Calculated properties

[r²SCAN] ZrRhSi (space group Pnma): unit cell volume = 192.0 Å³, number of atoms in the cell = 12, volume per atom = 16.00 Å³
[r²SCAN] Sc₂TaCo (space group No. 44): unit-cell volume = 145.3 Å³, number of atoms in the cell = 8, volume per atom = 18.17 Å³
[AM05] Ni3CuBi2 (space group P-6m2): volume of the conventional unit cell (6 atoms) = 93.55 Å³
[GGA-PBEsol] Ta2AlO6 (space group P42/mnm): cell volume V (Z = 2) = 192.2 Å³
[GGA-PBEsol] Ti₂VSi₂Ge (space group No. 65): volume of the unit cell = 168.6 Å³, number of atoms in the cell = 12
[GGA-PBEsol] Pb2CdSnTe4 (space group F222) (remark: doubtful: it relaxed to a cell whose proportions differ from the given one's by over 8%): volume of the unit cell (32 atoms) = 998.6 Å³
[r2SCAN+D3(BJ)] cristobalite-type BPO4 (space group I-4): conventional cell volume (12 atoms) = 123.8 Å³
[GGA-PBE] GdPd7Si (space group F-43m): cell volume V = 613.1 Å³, number of formula units Z = 4, volume per atom = 17.03 Å³
[vdW-DF3-opt1] Pd₃In (space group No. 221): unit cell volume (4 atoms) = 63.31 Å³
[SCAN] Sc₂SbSe (space group No. 123): cell volume (Z = 1) = 91.28 Å³, volume per atom = 22.82 Å³
[MACE-MPA-0 (machine-learned potential)] Fe₄N (space group No. 215): cell volume = 54.60 Å³, number of atoms in the cell = 5, volume per atom = 10.92 Å³
[GGA-PBEsol] IrCoSi₄ (space group No. 123): cell volume = 82.65 Å³, number of formula units Z = 1